C10H7P3 (space group P-1, No. 2) | r2SCAN+D3(BJ) | volume: 12.3 Å³ per atom
calcium gallium carbide (CaGaC3) (space group P6/mmm, No. 191) | r2SCAN meta-GGA | shear modulus: 81 GPa | Young's modulus: 198 GPa
Mo2Se3S (space group P3m1, No. 156), holes in the valence band | HSE06 + SOC | highest power factor over relaxation time (with a coefficient of at least 100 microvolt per K, 300 K): 3.8 ×10¹⁰ W/(m K² s)
trigonal SiO2(10-10)/monoclinic InNbO4(010) | r2SCAN+rVV10 with HSE06 band edges | valence offset (film less substrate): 0.429 eV | conduction offset (film less substrate): 3.42 eV
Dy2(SO3)2(SO4)·2H2O (space group C2/c, No. 15) | r2SCAN shifted to the HSE06 gap | refractive index at long wavelengths: 1.68 | electronic permittivity: 2.81 | refractive index at 589 nm: 1.69 | birefringence at long wavelengths: 0.079 | birefringence at 589 nm: 0.084 | Abbe number: 61
Fe2Ni2Ir (space group C2/m) | r2SCAN meta-GGA | states at the Fermi level per eV per atom of its element (Fe 3d): 0.54 | states at the Fermi level per eV per atom of its element (Ni 3d): 0.46 | states at the Fermi level per eV per atom of its element (Ir 5d): 0.36
lanthanum palladium gold arsenide (La2Pd3AuAs4) (space group P-4m2, No. 115) | r2SCAN meta-GGA | plasma frequency: 3.43 eV | rms Fermi velocity: 5.04 ×10⁵ m/s | resistivity times mean free path: 22.9 ×10⁻¹⁶ Ω m² | lowest plasma frequency: 2.53 eV | highest plasma frequency: 3.80 eV | resistivity times mean free path along best axis: 18.9 ×10⁻¹⁶ Ω m²
Ta3MoCr8 intermetallic (space group P3m1, No. 156) | r2SCAN meta-GGA | resistivity times mean free path along worst axis: 14.2 ×10⁻¹⁶ Ω m²
hafnium zirconium iridium antimonide (Hf3Zr3IrSb2) (space group P31m, No. 157), Mn_Zr, on 1 of 9 sublattice sites | HSE06 hybrid DFT | substitution energy: 1.57 eV
lanthanum zinc platinum oxide (La2ZnPtO6) (space group P21/c, No. 14) | MACE-MPA-0+D3(BJ) (machine-learned potential) | bulk modulus: 150 GPa
CaTa2O(P4O13)(P2O7) (space group C2/m, No. 12), Cl_O, atomic position 4i: 0.28, 0, 0.46 | r2SCAN with HSE06 band edges (remark: further charges may be stable) | emission width at 300 K (hole capture at charge 0): 0.77 eV
strontium gallium rhodium oxide (Sr3GaRhO6) (space group R-3c, No. 167), T/K = 300 | r2SCAN meta-GGA | lattice thermal conductivity within one 100 nm grain (a): 2.2 W/(m K) | lattice thermal conductivity within one 100 nm grain (b): 2.2 W/(m K) | lattice thermal conductivity within one 100 nm grain (c): 3.8 W/(m K)